{"formula": "Zn3SeS2", "sg": "Fdd2", "xc": "derived from AMSET without the carriers' screening of phonons (r2SCAN's bands fitted to HSE06's, with spin-orbit coupling), and from the phonons' Boltzmann equation (r2SCAN+rVV10)", "peak n-type ZT at 600 K with the lattice thermal conductivity scaled from 300 K": 0.0333}